DFT results

When CsSr2As (space group R-3m) is calculated with optB86b-vdW, the atomic volume is 54.3 Å3/atom.